Simulation summary

## Ba5NiAu (No. 15)
DFT-r2SCAN results
ħω_p: 1.36 eV
square root of the mean-square Fermi velocity: 2.49 ×10⁵ m/s
ρ_0 × λ: 69.4 ×10⁻¹⁶ Ω m²
lowest Drude plasma frequency: 1.21 eV
largest principal plasma frequency: 1.50 eV
ρ_0λ along the best axis: 58.6 ×10⁻¹⁶ Ω m²